Task: estimate the HSE result for V3WS6 (space group P6_322, No. 182).
Answer: sizes of the largest moments within atomic spheres (V) 1.45 μB and sizes of the largest moments within atomic spheres (W) 0.54 μB